Simulation summary

Cs₂Na₂P₂S₆ (C2/m) by r2SCAN+rVV10 → enthalpy of formation -1.02 eV/atom
CdMg₄SSe₄ (I-4m2) by LDA → cell volume per atom 25.5 A^3/atom
ScMoSi (Pnma), (101) face by r²SCAN → workfunction 3.65 eV
HfMoPt₄ (Pmmm) by PET-OMat-S (machine-learned potential) → enthalpy of formation -0.69 eV/atom